DFT results

According to r2SCAN, BiLa5Pt2 (I4/mcm, #140) has a total spin magnetic moment with spin-orbit coupling of 0.61 μB per formula unit.

At the r2SCAN level, Al2LiPd (Fm-3m, #225) shows a lightness in the CIE L*a*b* color space of 57, a CIELAB a* of 8, a b* of -26 and a chroma (C*_ab) of 27.

At the r2SCAN+DMFT at 600 K with a fixed double counting, paramagnetic level, CoNi5 (P-62m) (double counting: fixed, bands: r2scan, kelvin: 600) shows an E_g (DMFT, paramagnetic) of 0.0 eV, a largest long-lived local moment along one axis in paramagnetic DMFT of 1.13 Bohr magnetons and a largest instantaneous local magnetic moment along one axis from DMFT of 1.69 Bohr magnetons.

According to r2SCAN, Ag6Ga8Sn (R-3, #148) has a minimum Ga–Ga interatomic distance of 2.66 angstrom, a nearest-neighbour bond length d(Ag–Ga) of 2.70 angstrom and a nearest-neighbour bond length d(Ag–Sn) of 3.01 angstrom.

According to HSE03, As2Ga3In2P3 (R3m, #160) (+0.5% biaxial strain parallel to (11-20)) has a calculated E_g of 0.68 eV.

At the r2SCAN level, RuTa8W2 (C2/m, #12) (remark: metallic, and in good metals electrons carry most of the heat) shows a Pugh's ratio B/G of 2.99, a P-wave velocity V_P of 4.46 km/s, a S-wave velocity V_S of 2.15 km/s, an average speed of sound of 2.41 km/s, a θ_D of 279 K and a lower limit of lattice thermal conductivity of 0.73 W/(m·K).

According to r2SCAN, CN4Sn2 (Aea2, #41) (+2.4% uniaxial deformation along [001]) has a lowest q = 0 optical phonon frequency ν_opt (minus sign if imaginary) of 36.16 cm⁻¹, an average high-frequency dielectric constant of 4.066 and a n_avg (long-wavelength limit, mean over directions) of 2.016.

According to r2SCAN, ZrCuSiAs-type LaMnAsO (P4/nmm) (at 600 K) has a phononic part of the thermal conductivity of 5.1 W/(m·K), a lattice contribution to thermal conductivity in the isotopically pure limit of 5.1 W/(m·K), a lattice thermal conductivity κ_L for 100 nm grains of 3.6 W/(m·K), a lattice thermal diffusivity of 2.4 mm²/s, a volumetric heat capacity at constant volume of 2.10 MJ/(m³ K) and a heat-capacity-weighted anharmonic phonon linewidth as a percentage of frequency of 2.6.

According to r2SCAN+U, Br6CeNaSr (P-31c, #163) has a nearest-neighbour bond length d(Ce–Br) of 2.92 angstrom, a nearest-neighbour bond length d(Na–Br) of 2.96 angstrom and a nearest-neighbour bond length d(Sr–Br) of 3.07 angstrom.

At the r2SCAN level, Ir5RuW2 (Amm2, #38) shows a wavelength of the reflectance dip of 610 nm and a minimum reflectance of the dip of 56 %.

At the r2SCAN+rVV10 level, CsRb2TlAt4 (R-3m) shows a volumetric mass density of 6.28 g cm⁻³ and an E_hull (compound itself excluded from the hull) of 14 meV/atom.

According to r2SCAN+rVV10, BiCoLa2Y (P4/mmm, #123) has a cobalt 3d occupation number per atom of 7.9, an occupied Co 3d band center relative to the Fermi level of -2.38 eV, a bismuth 6s occupation number per atom of 1.7, an occupied Bi 6s band center relative to the Fermi level of -11.05 eV, a bismuth 6p occupation number per atom of 3.8 and an occupied Bi 6p band center relative to the Fermi level of -2.66 eV.